Calculated properties

* Mo4Co2N (#227): r2SCAN volume of the conventional unit cell 1407 Å³, number of atoms in the cell 112
* InTaS2 (#187): rev-vdW-DF2 volume of the conventional unit cell (4 atoms) 83.80 Å³
* IrNiCu2 (#99): vdW-DF3-opt1 volume of the conventional unit cell (Z = 1) 47.87 Å³
* α-quartz GeO2 (#152): PBEsol volume of the conventional unit cell 122.0 Å³, number of formula units Z 3, volume per atom 13.56 Å³
* InAl2As2Sb (Imm2): N12 volume of the conventional unit cell (12 atoms) 312.5 Å³
* Cu5Ga (#65): LDA volume of the conventional unit cell 138.7 Å³, number of formula units Z 2, volume per atom 11.56 Å³
* NaSbBrF3 (#155): r2SCAN volume of the conventional unit cell (hexagonal axes) 760.3 Å³, number of atoms in the cell 36
* Sc2Ru3Ni3C2 (#115): PBE volume of the conventional unit cell 126.2 Å³, number of formula units Z 1
* LiLaSb2 (#129): r2SCAN volume of the conventional unit cell 215.4 Å³, number of formula units Z 2, volume per atom 26.92 Å³
* BAsO3 (#146): r2SCAN+rVV10 volume of the conventional unit cell (hexagonal axes, 15 atoms) 199.8 Å³
* V2CrN3 (#71): SevenNet-l3i5 (machine-learned potential) volume of the conventional unit cell 105.0 Å³, number of atoms in the cell 12, volume per atom 8.751 Å³
* NbCr7 (C2/m): PBEsol volume of the conventional unit cell 191.3 Å³, number of formula units Z 2
* MnPdP (P-62m): r2SCAN volume of the conventional unit cell 130.7 Å³, number of atoms in the cell 9
* ZnGe2I6 (#164): r2SCAN+rVV10 volume of the conventional unit cell (9 atoms) 308.2 Å³, volume per atom 34.25 Å³
* Pb2TiZrO6 (#124): SevenNet-l3i5 (machine-learned potential) volume of the conventional unit cell 271.6 Å³, number of atoms in the cell 20, volume per atom 13.58 Å³
* Sc3CoPt2 (#123): PET-OMat-S (machine-learned potential) volume of the conventional unit cell 103.0 Å³, number of atoms in the cell 6
* WO2 (#4): r2SCAN+U volume of the conventional unit cell (Z = 6) 196.4 Å³, volume per atom 10.91 Å³
* AgBiMo2O8 (#82): PBEsol volume of the conventional unit cell (Z = 2) 313.9 Å³
* Ca3V2H4Si2O8 (#142): r2SCAN volume of the conventional unit cell (152 atoms) 1746 Å³
* InRuGa (#63): PBEsol volume of the conventional unit cell 193.4 Å³, number of formula units Z 4
* Rb2AgInBr5Cl (#107): PBEsol volume of the conventional unit cell (20 atoms) 624.1 Å³, volume per atom 31.20 Å³
* L12-ordered Fe3Pt: PBEsol volume of the conventional unit cell (Z = 1) 50.14 Å³
* KTi2As2O (#123): r2SCAN volume of the conventional unit cell 121.0 Å³, number of atoms in the cell 6, volume per atom 20.17 Å³
* MgSb2Se2S2 (#12): r2SCAN volume of the conventional unit cell 393.5 Å³, number of formula units Z 2
* Ca2Ti2MnO8 (C2/m): PET-OMat-S+D3(BJ) (machine-learned potential) volume of the conventional unit cell (26 atoms) 315.0 Å³
* CsBaFe3F12 (C2/c): r2SCAN+U volume of the conventional unit cell 2164 Å³, number of formula units Z 8
* ordered Sr0.5Ca0.5Si2 (#119): r2SCAN+SOC volume of the conventional unit cell 259.2 Å³, number of atoms in the cell 12
* Cu5Au5Sn2 (#3): PBEsol volume of the conventional unit cell (Z = 1) 186.1 Å³
* NpNF (#59): r2SCAN volume of the conventional unit cell 86.82 Å³, number of atoms in the cell 6
* Cs5AuO2S (#123): SevenNet-l3i5 (machine-learned potential) volume of the conventional unit cell (Z = 1) 347.8 Å³
* Ba4AsP (#123): MACE-MPA-0 (machine-learned potential) volume of the conventional unit cell 236.1 Å³, number of formula units Z 1
* Ta2ZnAl (#139): SOGGA volume of the conventional unit cell 127.3 Å³, number of formula units Z 2